At the r2SCAN+U level, the Co$_{2}$P$_{3}$O$_{10}$(1 0 $\bar{1}$) surface (space group P$\bar{1}$) (terminated by O over O, P, O and Co, from the bulk band edges) shows a conduction band minimum below the vacuum level of 7.40 eV.
According to hybrid DFT (HSE06), the pyrite-type magnesium ditelluride(1 1 0) surface (space group Pa$\bar{3}$) (terminated by Te over Mg (out of Mg$_{2}$Te$_{2}$) and Te, from the bulk band edges) has a conduction band minimum below the vacuum level of 3.91 eV.
According to hybrid DFT (HSE06), the (0 0 1) face of rubidium tetraiodozincate (Rb$_{2}$ZnI$_{4}$) (space group P2$_{1}$/m) (terminated by Rb over I, from the bulk band edges) has a conduction band minimum below the vacuum level of -0.22 eV.
At the hybrid DFT (HSE06) level, the Lu$_{6}$Ge$_{4}$O$_{17}$(1 0 $\bar{1}$) surface (space group P2/c) (terminated by O over Ge and Lu, from the bulk band edges) shows a conduction band minimum below the vacuum level of 2.53 eV.
According to r2SCAN+U, the (1 0 0) face of BiNiO(AsO$_{4}$) (space group P$\bar{1}$) (terminated by BiO over O, from the bulk band edges) has a conduction band minimum below the vacuum level of 2.51 eV.
According to r2SCAN+rVV10, the (100) surface of Tm(NO3)3 (space group P21/c) (ending in O over O and N, from the bulk band edges) (remark: 4f levels left out) has a conduction band minimum below the vacuum level of 4.73 eV.
According to DFT (r2SCAN), the ordered Ga$_{0.75}$Al$_{0.25}$N(1 1 0) surface (space group P$\bar{4}$3m) (terminated by GaAlN$_{2}$ over Ga$_{2}$N$_{2}$, from the bulk band edges) has a conduction band minimum below the vacuum level of 3.30 eV.
At the DFT (r2SCAN) level, the Ca$_{3}$MgO$_{4}$(1 0 2) surface (space group Pmmm) (terminated by Ca$_{3}$MgO$_{4}$ over Ca$_{3}$MgO$_{4}$, from the bulk band edges) shows a conduction band minimum below the vacuum level of -0.02 eV.